Computed values

| compound | symmetry | case | method | remark | result |
|---|---|---|---|---|---|
| Y4CO2N | I4/mmm | - | r2SCAN meta-GGA | - | bulk modulus 157 GPa |
| Ge<sub>3</sub>Se<sub>2</sub>I<sub>2</sub> | C2/m | - | r2SCAN+rVV10 | - | nearest neighbours (Ge–Se) 2.55 Å; nearest neighbours (Ge–I) 2.95 Å |
| ordered Cd<sub>0.5</sub>Zn<sub>0.5</sub>SiAs<sub>2</sub> | I-4 | - | r2SCAN meta-GGA | - | density 4.89 g/cm³; energy above competing phases 11 meV/atom; cohesive energy 3.14 eV/atom |
| ZnPdRhTi | I-4m2 | - | r2SCAN meta-GGA | - | states at the Fermi level 0.34 per eV per atom |
| SnZn<sub>2</sub>Se<sub>4</sub> | I-4 | Sb-for-Sn substitution (Sb<sub>Sn</sub>) | r2SCAN+rVV10 with HSE06 band edges | - | transition level above valence band (+1/0) 1.01 eV; transition level below conduction band (+1/0) 0.76 eV; transition level above valence band (0/-1) 1.41 eV; transition level below conduction band (0/-1) 0.36 eV |
| SnBeAsP | I2<sub>1</sub>2<sub>1</sub>2<sub>1</sub> | - | r2SCAN meta-GGA | - | distance to the next valence band 0.08 eV |
| chromatite (CrCaO<sub>4</sub>) | - | at 600 kelvin | r2SCAN meta-GGA | - | lattice thermal conductivity (a) 2.2 W/(m K); lattice thermal conductivity (b) 2.2 W/(m K); lattice thermal conductivity (c) 3.2 W/(m K) |
| GeF<sub>4</sub> | I-43m | - | HSE06+D3 | - | theoretical smallest direct gap 8.460 eV |
| NaHF<sub>2</sub> | R-3m | - | r2SCAN meta-GGA | - | electron Frohlich coupling 4.08; electron polaron binding 370 meV; electron polaron mass 1.6 m_e; hole Frohlich coupling 12.6; mean longitudinal polar phonon 85 meV |
| In<sub>3</sub>Se<sub>4</sub> | P-43m | - | r2SCAN+SOC | - | density of states within about 0.4 eV of the Fermi level 0.341 states/eV per atom |
| Ba10Ge7O3 | P-6m2 | - | r2SCAN meta-GGA | - | elastic constant (C11) 62.9 GPa; elastic constant (C12) 19.1 GPa; elastic constant (C13) 29.1 GPa; elastic constant (C33) 75.6 GPa; elastic constant (C44) 26.8 GPa |
| ScHo<sub>3</sub>O<sub>6</sub> | R-3 | - | r2SCAN meta-GGA | - | isochoric specific heat at 298 K 0.313 J/(g K) |
| PbTi<sub>2</sub>Ba<sub>3</sub>O<sub>9</sub> | P-3m1 | neutral O vacancy defect (Vac<sub>O</sub>) (next to 1 Pb and 1 Ti), 30-atom supercell | DD-RSH-CAM | - | theoretical widest gap near the Fermi level 4.069 eV; theoretical gap between filled and empty levels 4.069 eV |
| WMoNi6 | Pmm2 | - | r2SCAN meta-GGA | - | unscreened plasma energy of free electrons 3.77 eV; least unscreened plasma energy over polarisations 2.50 eV; lowest plasmon 15.56 eV; sunlight absorbed by an opaque piece 37 %; daylight through a 10 nm film 9 %; width of hyperbolic range 0.00 eV |
| HfCuSr<sub>2</sub>Se<sub>5</sub> | Cmc2<sub>1</sub> | - | r2SCAN+rVV10 | - | plasma frequency 1.70 eV; rms Fermi velocity 2.66 ×10⁵ m/s; resistivity times mean free path 47.5 ×10⁻¹⁶ Ω m²; lowest plasma frequency 0.64 eV; highest plasma frequency 2.39 eV; resistivity times mean free path along best axis 25.9 ×10⁻¹⁶ Ω m² |
| double perovskite NbAlCa<sub>2</sub>O<sub>6</sub> | - | - | DD-r2SCANH with spin-orbit coupling | - | theoretical band gap 6.07 eV |
| Fe<sub>11</sub>Si<sub>5</sub> | Pm-3m | - | MS-PBEl | - | density of states within about 0.4 eV of the Fermi level 0.579 states/eV per atom; spin polarisation near the Fermi level 65.13 %; largest spin moment on one atom 2.771 μB |
| AmBaKO<sub>4</sub> | I4mm | - | r2SCAN meta-GGA | - | energy of formation -2.63 eV/atom |
| ScGa2MoO6 | C2/c | - | r2SCAN+U | - | bulk over shear modulus 2.57; longitudinal sound speed 7.01 km/s; transverse sound speed 3.55 km/s; mean sound speed 3.98 km/s; Debye temperature 519 K; minimum lattice thermal conductivity 1.5 W/(m K) |
| ordered ScRhGa<sub>1.5</sub>Al<sub>0.5</sub> | Cm | - | r2SCAN meta-GGA | - | electrons per atom (filled shells, Ga 4p) 2.3; band centre from the Fermi level (filled shells, Ga 4p) -3.13 eV; electrons per atom (filled shells, Al 3p) 2.2; band centre from the Fermi level (filled shells, Al 3p) -3.19 eV |
| TiN/CdTe(001) metal-semiconductor junction | - | - | r2SCAN with HSE06 band edges | this method failed a lab check: a barrier's change between two contacts on one III–V crystal; this method failed a lab check: a barrier's change between two nitrides or other such compounds on Si or Ge | electron barrier 0.38 eV; hole barrier 0.86 eV |
| AuSeO<sub>3</sub>Cl | P-1 | - | r2SCAN+rVV10 | - | electron mass (at 3° from b) 0.59 m_e; electron mass (at 28° from [10−1]) 1.8 m_e; electron mass (at 24° from [101]) 7.0 m_e |
| PtOCl<sub>3</sub> | P2/c | - | r2SCAN+rVV10 | - | energy above hull 117 meV/atom; cohesive energy 3.05 eV/atom; density 4.47 g/cm³; formation energy with spin-orbit coupling -0.481 eV/atom |
| IrCa<sub>6</sub>Ba<sub>2</sub> | Fm-3m | - | r2SCAN meta-GGA | - | net spin moment (with spin-orbit coupling) 0.85 μB per formula unit |
| Cu<sub>3</sub>K<sub>2</sub>RbP<sub>2</sub> | R-3m | - | r2SCAN meta-GGA | - | mean electron mass 0.44 m_e |
| Gd<sub>0.75</sub>Y<sub>1.25</sub>O<sub>3</sub> | Ia-3 | disordered solid solution | HSE06 hybrid DFT | - | theoretical band gap 5.40 eV |
| BaBiO2Cl | Cmcm | - | r2SCAN meta-GGA | - | shear modulus 20.9 GPa; Young's modulus 53.8 GPa; Poisson ratio 0.29; density 6.22 g/cm³; hydrostatic bulk modulus 38.9 GPa; universal anisotropy index 1.2 |
| Al<sub>5</sub>NbTi<sub>6</sub> | Cmmm | - | r2SCAN meta-GGA | - | electrons per atom (filled shells, Ti 3d) 3.0; band centre from the Fermi level (filled shells, Ti 3d) -1.67 eV; electrons per atom (filled shells, Nb 4d) 4.5; band centre from the Fermi level (filled shells, Nb 4d) -1.71 eV; electrons per atom (filled shells, Al 3p) 2.4; band centre from the Fermi level (filled shells, Al 3p) -2.94 eV |
| Sc<sub>3</sub>Li<sub>4</sub>SbS<sub>8</sub> | R-3m | - | r2SCAN meta-GGA | - | energy above hull 22 meV/atom; cohesive energy 4.48 eV/atom; density 3.02 g/cm³; formation energy with spin-orbit coupling -1.690 eV/atom |
| MgDy2Co2 | Immm | at 1.5 GPa | PET-OMat-S (machine-learned potential) | - | lowest optical phonon at the zone centre (negative if imaginary) 107.6 cm⁻¹ |
| AlTlO<sub>2</sub> | Fd-3m | - | r2SCAN shifted to the HSE06 gap | - | onset of direct absorption at 10 per μm 4.29 eV; direct absorption at 589 nm 0.00 per μm; efficiency of an ideal solar cell 0.5 μm thick by direct absorption 0.5 % |
| BeZnPb2As4 | I-4 | - | r2SCAN meta-GGA | - | density 6.56 g/cm³; energy above competing phases 77 meV/atom; cohesive energy 2.91 eV/atom |